Simulation summary

trigonal SiO$_{2}$ (10$\bar{1}$0) grown on 1L-MoS$_{2}$ by r2SCAN+rVV10 (remark: this method missed its lab check) → static permittivity of the film's bulk crystal along the normal 4.51, electronic permittivity of the film's bulk crystal along the normal 2.43